Calculated properties

Formula & Space group & Case & Theory & Remark & Result \\
\hline
KAg$_{5}$F$_{6}$ & C2/m & - & DFT-r2SCAN & - & mean Bader basin volume (K) 16.8 Å³; mean Bader basin volume (Ag) 18.2 Å³; mean Bader basin volume (F) 12.6 Å³ \\
Mg$_{5}$PdGa$_{4}$ & P4/mmm & - & DFT-r2SCAN & - & volume 18.0 Å³ per atom \\
KAgAu & Pmma & - & r²SCAN+rVV10 & - & density 7.28 g/cm³; energy above competing phases 83 meV/atom; cohesive energy 2.73 eV/atom; states at Fermi level 0.30 per eV per atom \\
RbLuTe$_{2}$ & P6$_{3}$/mmc & - & r²SCAN+rVV10 & - & energy above hull 0.0 meV/atom; cohesive energy 4.17 eV/atom; density 6.04 g/cm³; formation energy with spin-orbit coupling -1.554 eV/atom \\
tetragonal Cu$_{2}$CdSiTe$_{4}$(001) deposited on orthorhombic Sb$_{2}$Se$_{3}$(100) & - & - & r²SCAN+rVV10 with HSE06 band edges & - & valence offset (film less substrate) 0.988 eV; conduction offset (film less substrate) 0.787 eV \\
Zr$_{3}$Ni$_{8}$In & R3m & - & DFT-r2SCAN & - & mean Bader charge (Zr) 1.51 e; mean Bader charge (Ni) -0.59 e; mean Bader charge (In) 0.15 e \\
Ta$_{5}$Mo & C2/m & - & DFT-r2SCAN & - & mean Bader charge (Ta) 0.12 e; mean Bader charge (Mo) -0.62 e \\
SrCaPt$_{4}$Sb$_{4}$ & P4mm & +4.5% (001) biaxial strain & DFT-r2SCAN & - & mean in-plane stress, positive in tension 3.420 GPa \\
CuBe4O5 & Imma & - & harmonic phonons (r²SCAN+U, with PBEsol+U's Born charges) & - & lowest optical phonon at Γ (negative if imaginary) by r2SCAN+U 79 cm⁻¹; highest phonon at Γ without the LO shift by r2SCAN+U 1071 cm⁻¹; lowest phonon among the waves that double the cell (negative if imaginary) by r2SCAN+U 29 cm⁻¹; most imaginary phonon (negative, or 0 if there is none) by r2SCAN+U 0 cm⁻¹; top of the phonon spectrum by r2SCAN+U 1075 cm⁻¹; mean phonon frequency by r2SCAN+U 566 cm⁻¹ \\
alpha-zirconium molybdate & - & - & r²SCAN+rVV10 & has imaginary modes; without LO-TO splitting & highest zone-center phonon frequency 1021 cm⁻¹ \\
MoPt2-type VPt$_{2}$ & - & -1% (001) biaxial strain & DFT-r2SCAN & - & density of states within about 0.2 eV of the Fermi level 0.623 states/eV per atom; mean Fermi velocity 5.090 10⁵ m/s; energy relative to the unstrained cell 4.312 meV/atom; mean in-plane stress, positive in tension -4.911 GPa \\
YAu$_{11}$In & C2/m & - & DFT-r2SCAN & - & permittivity at 633 nm (ε1) -14; permittivity at 633 nm (ε2) 13 \\
ordered Mg$_{0.8}$Cd$_{0.2}$Te & P3m1 & - & HSEsol, of the electrons alone, at long wavelengths & - & birefringence 0.023; refractive index 2.315 \\
ordered ZrS$_{0.5}$Se$_{0.5}$Te & #156 & - & r²SCAN+D3(BJ) & - & volume 27.5 Å³ per atom \\
Sc4AsS4 & I4/m & - & DFT-r2SCAN & - & band centre from the Fermi level (filled shells, S 3p) -4.61 eV \\
KCoTaSe$_{3}$ & P2$_{1}$/m & - & DFT-r2SCAN & - & states at Fermi level with spin-orbit coupling 0.14 per eV per atom \\
GaPaS$_{4}$ & I4$_{1}$/amd & - & r²SCAN + SOC & - & valence spin splitting 0.00 meV; valence spin splitting coefficient α 0.00 eV Å; conduction spin splitting 0.00 meV; conduction spin splitting coefficient α 0.00 eV Å \\
NaP$_{3}$ & R$\bar{3}$m & - & DFT-PBEsol & - & lowest optical phonon at the zone centre (negative if imaginary) 53.25 cm⁻¹ \\
P41212 TeO2(100) on Fddd RuAl2(101), fit 2 & - & - & r²SCAN+rVV10 & - & work of separation 3.37 J/m²; shortest distance across 1.77 Å; interface dipole -0.621 eV \\
scandium oxysulfide (Sc$_{2}$O$_{2}$S) & P6$_{3}$/mmc & - & r²SCAN, from the elastic constants & - & longitudinal sound speed of a polycrystal 8.14 km/s; shear sound speed of a polycrystal 4.45 km/s; Debye temperature from the elastic constants 620 K \\
CsSnH & Ama2 & - & BEEF-vdW & - & formation energy -0.21 eV per atom \\
Ba$_{5}$Ga$_{4}$Te$_{4}$S$_{7}$ & Imm2 & - & r²SCAN+rVV10 and r²SCAN & - & elastic constant (C44) 9.6 GPa; elastic constant (C55) 21.0 GPa; elastic constant (C66) 30.4 GPa \\
SrBeUN3 & P21/m & - & DFT-r2SCAN & - & mean electron effective mass 5.20 electron masses \\
B$_{5}$N$_{3}$P$_{2}$ & Imm2 & - & DFT-HSE06 & doubtful: it includes the strain energy of another functional's geometry & formation energy -0.54 eV per atom \\